Computed values

Formula, Space group, Case, Method, Remark, Result
Ag₃AsS₄ (silver thioarsenate), Pmn2₁, "vacant S site (Va_S), Wyckoff site 2a, (x, y, z) = (0, 0.1, 0.61), atomic chemical potentials minimizing the defect formation energy", r2SCAN with HSE06 band edges, further charges may be stable, formation energy E_f of the defect with charge 0 for a Fermi level at the top of the valence band 0.61 eV
As4 Be1 Mg1 Sn2, I4̄, "Al on the Mg site (Al_Mg), under the most favorable growth conditions for the defect", r2SCAN+rVV10 with HSE06 band edges, -, formation energy E_f of the defect with charge +1 for a Fermi level at the top of the valence band -0.63 eV; formation energy E_f of the defect with charge 0 for a Fermi level at the top of the valence band 0.63 eV
AgZnPO4, P21, "O vacancy, site 2a at 0.23 0.17 0.68, in equilibrium with the phases into which the crystal would decompose", r2SCAN with HSE06 band edges, further charges may be stable, formation energy E_f of the defect with charge +2 for a Fermi level at the top of the valence band 0.23 eV; formation energy E_f of the defect with charge +1 for a Fermi level at the top of the valence band 1.89 eV; formation energy E_f of the defect with charge 0 for a Fermi level at the top of the valence band 3.20 eV
γ-yttrium disilicate, P2₁/c, "Zr on the Y site (Zr_Y), under the most favorable growth conditions for the defect", r2SCAN with HSE06 band edges, -, formation energy E_f of the defect with charge +1 for a Fermi level at the top of the valence band -3.72 eV; formation energy E_f of the defect with charge 0 for a Fermi level at the top of the valence band 1.59 eV; formation energy E_f of the defect with charge -1 for a Fermi level at the top of the valence band 8.08 eV